ZrIr (space group Pnma, #62) | r²SCAN | Zr–Ir nearest-neighbor distance 2.64 Å
Ba2PtCuZn6 (space group R-3m, #166) | r²SCAN | Cu–Zn nearest-neighbor distance 2.46 Å | Pt–Zn nearest-neighbor distance 2.49 Å | Ba–Zn nearest-neighbor distance 3.44 Å
Lu2MnO2Se2 (space group P-4m2) | r²SCAN | Lu–O nearest-neighbor distance 2.18 Å | Mn–Se nearest-neighbor distance 2.51 Å
Ba3MgAg3 (space group C2/m, #12) | r²SCAN | Mg–Ag nearest-neighbor distance 2.86 Å | closest Ag–Ag contact distance 2.92 Å | Ba–Ag nearest-neighbor distance 3.43 Å
MgCrSi2O6 (space group C2/c) | r2SCAN+U | Si–O nearest-neighbor distance 1.61 Å | Cr–O nearest-neighbor distance 2.04 Å | Mg–O nearest-neighbor distance 2.05 Å
RbEuZrF7 (space group Cmcm, #63) | r²SCAN | Zr–F nearest-neighbor distance 2.03 Å | Eu–F nearest-neighbor distance 2.37 Å | Rb–F nearest-neighbor distance 2.98 Å
KCoScBr6 (space group C2, #5) | r2SCAN+U+rVV10 | Co–Br nearest-neighbor distance 2.60 Å | Sc–Br nearest-neighbor distance 2.65 Å | K–Br nearest-neighbor distance 3.21 Å
Ba2InGa (space group P4/mmm, #123) | r²SCAN | Ba–Ga nearest-neighbor distance 3.58 Å | Ba–In nearest-neighbor distance 3.69 Å
La4AuSeS2 (space group P2/m) | r2SCAN+rVV10 | La–S nearest-neighbor distance 2.94 Å | La–Au nearest-neighbor distance 3.04 Å | La–Se nearest-neighbor distance 3.05 Å
Mn2AlCr3Se8 (space group R-3m) | r²SCAN | Mn–Se nearest-neighbor distance 2.51 Å | Al–Se nearest-neighbor distance 2.55 Å | Cr–Se nearest-neighbor distance 2.56 Å
Nb5VW4 (space group P4/mmm) | r²SCAN | Nb–W nearest-neighbor distance 2.77 Å | Nb–V nearest-neighbor distance 2.79 Å
MgCuSi (space group C2/m, #12) | r²SCAN | Cu–Si nearest-neighbor distance 2.35 Å | Mg–Si nearest-neighbor distance 2.74 Å
V2W (space group P-3m1, #164) | r²SCAN | V–W nearest-neighbor distance 2.62 Å
Sc2RuAu (space group P4/mmm, #123) | r²SCAN | Sc–Au nearest-neighbor distance 2.84 Å | Sc–Ru nearest-neighbor distance 2.84 Å
double perovskite Sr2GdTaO6 | r²SCAN | Ta–O nearest-neighbor distance 2.00 Å | Gd–O nearest-neighbor distance 2.28 Å | Sr–O nearest-neighbor distance 2.51 Å
ScRh6Sn4 (space group P-6m2) | r²SCAN | Rh–Sn nearest-neighbor distance 2.57 Å | Sc–Sn nearest-neighbor distance 3.20 Å
Sc3SnN (space group Pm-3m) | r²SCAN | Sc–N nearest-neighbor distance 2.22 Å | Sc–Sn nearest-neighbor distance 3.14 Å
Sr8Cu2Au (space group C2/m, #12) | r²SCAN | Sr–Cu nearest-neighbor distance 3.06 Å | Sr–Au nearest-neighbor distance 3.09 Å
Ba2Mo3O10 (space group C2/m, #12) | r2SCAN+U | Mo–O nearest-neighbor distance 1.78 Å | Ba–O nearest-neighbor distance 2.73 Å
Hf2Ta2C3 (space group C2/m, #12) | r²SCAN | Ta–C nearest-neighbor distance 2.16 Å | Hf–C nearest-neighbor distance 2.22 Å
Y7Ni2Se2 (space group Imm2, #44) | r²SCAN | Y–Ni nearest-neighbor distance 2.77 Å | Y–Se nearest-neighbor distance 2.99 Å
Sc4CuC2S (space group P-6m2) | r²SCAN | Sc–C nearest-neighbor distance 2.30 Å | Sc–S nearest-neighbor distance 2.64 Å | Sc–Cu nearest-neighbor distance 2.79 Å
MgHf3Zr2N6 (space group C2/m, #12) | r²SCAN | Hf–N nearest-neighbor distance 2.20 Å | Mg–N nearest-neighbor distance 2.26 Å | Zr–N nearest-neighbor distance 2.30 Å
AcH2F6 (space group C2/m, #12) | r²SCAN | H–F nearest-neighbor distance 1.03 Å | closest F–F contact distance 1.93 Å | Ac–F nearest-neighbor distance 2.54 Å